[DFT (r2SCAN)] intermetallic La2Mg5 in Ibam: average volume per atom = 29 Å^3/atom